Simulation summary

r2SCAN+rVV10 run on C14H18O12S2Zn (P-1) finished: elastic constant C11 = 47.8 GPa, elastic constant C12 = 17.2 GPa, elastic constant C13 = 19.2 GPa, elastic constant C22 = 31.8 GPa, elastic constant C23 = 14.4 GPa, elastic constant C33 = 108 GPa
r²SCAN run on Cu2CdGeTeS3 (Cm) finished: elastic constant C11 = 118 GPa, elastic constant C12 = 36.3 GPa, elastic constant C13 = 55.2 GPa, elastic constant C22 = 111 GPa, elastic constant C23 = 59.2 GPa, elastic constant C33 = 86.8 GPa